First-principles data

With r2SCAN, we obtain for Th<sub>2</sub>Ni<sub>17</sub> [P6<sub>3</sub>/mmc] a formation enthalpy of -0.2 eV atom⁻¹.
Calculations on CsNa<sub>2</sub>Sb [Fm-3m] with MACE-MPA-0 (machine-learned potential) yield an average volume per atom of 33 Å³/atom.
With r2SCAN, we obtain for VCrPt4 [Pmmm] (remark: doubtful) an average volume per atom of 15 Å³/atom.
With HSE12, we obtain for a (10-11)-oriented film of SrO (about 15 Å thick, with Se for the outermost O) an IP of 7.1 eV.
Calculations on Hf<sub>2</sub>Mo<sub>3</sub>Si [P6<sub>3</sub>/mmc] with r2SCAN yield a DOS near E<sub>F</sub> (about ±0.4 eV) of 0.677 states/eV per atom.
Calculations on Ca<sub>3</sub>Mg<sub>4</sub>Au<sub>4</sub> [Immm] with r2SCAN yield a density of states at the Fermi energy including spin-orbit interaction of 0.44 per eV per atom.
Calculations on NaAgSb2 [P212121] with HSE06 yield a formation enthalpy of -0.2 eV atom⁻¹.
Calculations on the V<sub>2</sub>AlC(0001)/TiO<sub>2</sub>(101) (I4<sub>1</sub>/amd) interface with r²SCAN+rVV10 yield a shortest interfacial contact distance of 1.84 angstrom and a potential step due to the interface dipole of -0.209 eV.